{"formula": "ScRhSn₂", "sg": "Cmce", "case": "no spin", "xc": "r2SCAN", "formation energy per atom [eV atom⁻¹]": -0.6}
{"formula": "ScIrCoGa", "sg": "F-43m", "xc": "RPA@PBEsol", "remark": "doubtful: it includes the strain energy of another functional's geometry", "formation energy per atom [eV atom⁻¹]": -0.6}
{"formula": "Rb₂Tl₂Cl₅", "sg": "Ima2", "xc": "r2SCAN+rVV10", "formation energy per atom [eV atom⁻¹]": -1.6}
{"formula": "Os₁₂Ir₅B₁₇", "sg": "P-6m2", "xc": "r2SCAN", "formation energy per atom [eV atom⁻¹]": -0.2}